LaAgIn3 (I4mm) by DFT (r2SCAN) => distance to the convex hull 3 meV/atom, cohesive energy of the solid 3.27 eV per atom, N(EF) 0.25 per eV per atom, Sommerfeld parameter γ from the bare DOS at EF 3.00 mJ/(mol K²), density 7.67 g cm⁻³
Zr₆Pb₂O (P4/mnc) by r2SCAN, harmonic, at constant volume => CV(298 K) from r2SCAN harmonic phonons 211.5 J/(mol K)
CaRhAl₄Si₂ (P4/mmm) by PBEsol+DMFT => γ 3.528 mJ/(mol K²)
Y₃BiSe₂ (P3̄m1) by r2SCAN+rVV10 => distance to the convex hull 22 meV/atom, cohesive energy of the solid 5.22 eV per atom, N(EF) 0.39 per eV per atom, Sommerfeld parameter γ from the bare DOS at EF 5.46 mJ/(mol K²), density 6.75 g cm⁻³, formation energy with SOC -1.711 eV per atom
Si2GeSn (P-4m2) by DFT (PBEsol) => softest optical mode frequency at q = 0 (negative if unstable) 72.57 cm-1, average linear thermal expansion coefficient at 300 K 4.195 10⁻⁶/K, CTE perpendicular to c at 300 K 4.112 10⁻⁶/K, linear thermal expansion coefficient parallel to the c axis at 300 K 4.362 10⁻⁶/K, mode-averaged Grüneisen parameter at T = 300 K 0.573, constant-pressure heat capacity at 300 K 88.40 J/(mol K)
Ba₅Dy₈Zn₄O₂₁ (I4/m) by DFT (r2SCAN) => vib. entropy (50 K) 80 J/(mol K), vib. entropy (100 K) 277 J/(mol K), vib. entropy (200 K) 657 J/(mol K), vib. entropy (298 K) 954 J/(mol K), vib. entropy (600 K) 1558 J/(mol K), vib. entropy (1000 K) 2029 J/(mol K)
TaTiCo₆ (Pmm2) by PBEsol+DMFT => γ 68.104 mJ/(mol K²)
La2Zn3InGa4 (P-4m2) by DFT (r2SCAN) => distance to the convex hull 13 meV/atom, cohesive energy of the solid 3.17 eV per atom, N(EF) 0.27 per eV per atom, Sommerfeld parameter γ from the bare DOS at EF 6.4 mJ/(mol K²), density 7.06 g cm⁻³
UCuP₂ (I4/mmm) by DFT (r2SCAN) => distance to the convex hull 17 meV/atom, cohesive energy of the solid 4.83 eV per atom, N(EF) 0.65 per eV per atom, Sommerfeld parameter γ from the bare DOS at EF 6.12 mJ/(mol K²), density 8.86 g cm⁻³, formation energy with SOC -0.805 eV per atom [experiment: UCuP2 (tetragonal): density 9.01 g/cm³]
LaYCu₂O₂S₂ (P4mm) by DFT (r2SCAN) => molar heat capacity at constant volume at 50 K 55.2 J/(mol K), molar heat capacity at constant volume at 100 K 107.2 J/(mol K), molar heat capacity at constant volume at 200 K 157.6 J/(mol K), molar heat capacity at constant volume at 298 K 176.8 J/(mol K), molar heat capacity at constant volume at 600 K 193.6 J/(mol K), molar heat capacity at constant volume at 1000 K 197.6 J/(mol K)
TiNbVSn (F-43m) by DFT (r2SCAN) => distance to the convex hull 42 meV/atom, cohesive energy of the solid 5.03 eV per atom, N(EF) 0.08 per eV per atom, Sommerfeld parameter γ from the bare DOS at EF 0.72 mJ/(mol K²), density 7.44 g cm⁻³, formation energy with SOC -0.263 eV per atom
Zr3Ti2VPd2 (C2) by PBEsol+DMFT => γ 30.896 mJ/(mol K²)